Calculated properties

According to r2SCAN, Sc₃SbS₂ [C2/c] has a volume of the conventional unit cell (24 atoms) of 485.8 Å³.

According to r2SCAN, Ca₂Ba₂SbTe₂Cl [I4/mmm] has a volume of the conventional unit cell (16 atoms) of 606.4 Å³.

At the GFN1-xTB (tight binding) level, Ti₂CaS₄ [P2/m] (remark: doubtful: it relaxed to a cell whose proportions differ from the given one's by over 8%) shows a volume of the conventional unit cell of 111.2 Å³ and a number of formula units Z of 1.

At the r2SCAN level, Be₂Mn [Fd3̄m] shows a volume of the conventional unit cell (24 atoms) of 225.1 Å³.